## cubic dysprosium selenide DySe [Fm-3m]
r2SCAN results
unit-cell volume: 202.9 Å³
number of atoms in the cell: 8
volume per atom: 25.36 Å³